First-principles data

Crystal & Symmetry & Method & Remark & Result \\
\hline
CaEu₄Br₄F₆ & I4mm & r²SCAN & the magnetic order is undecided & largest site-resolved magnetic moment 6.78 Bohr magnetons; magnetisation μ0M 1.08 T; magnetic energy difference ΔE = E_other − EFM (lowest-energy other order) 0.0 meV per magnetic atom \\
NdNi₂Sb₂ & P4/nmm & r²SCAN & - & V/N 19.8 Å^3/atom \\